Calculated properties

At the r2SCAN level, CaY₂Sc intermetallic (space group P4/mmm, #123) shows a formation energy per atom of 0.07 eV per atom.
At the LDA level, HfZrCuNiSn₄ (space group Pmm2, #25) (remark: doubtful: it includes the strain energy of another functional's geometry) shows a formation energy per atom of -0.33 eV per atom.
According to r2SCAN, Ca₃Rh₂Sn₇ intermetallic (space group Cmmm, #65) has a formation energy per atom of -0.55 eV per atom.
According to r2SCAN, Mg₂PdSn intermetallic (space group P4/mmm, #123) has a formation energy per atom of -0.42 eV per atom.